First-principles data

Formula & Symmetry & System & Theory & Result \\
\hline
1T-TiS2 & - & +3.38% shear, axes [11-20] and [1-100] & r²SCAN+D3(BJ) & N(E) within ~0.2 eV of E_F 0.074 states/eV per atom; strain energy per atom 4.267 meV atom⁻¹; τ_shear 2.095 GPa \\
CrP & Cmcm, #63 & - & DFT (LDA) & N(E) within ~0.2 eV of E_F 0.963 states/eV per atom; Fermi velocity averaged over the Fermi surface 2.406 10⁵ m/s \\
BiPd2(010) & Cmc2_1, #36 & film thickness 18.2 Å & hybrid DFT (HSE06) & N(E) within ~0.2 eV of E_F 0.316 states/eV per atom \\
Gd2B3C2 & Cmmm & +1.5% uniaxial strain along [001], other dimensions held & hybrid DFT (HSE06) & N(E) within ~0.2 eV of E_F 0.216 states/eV per atom; spin polarization ratio near the Fermi energy 13.59 %; maximum local spin moment 7.068 μ_B \\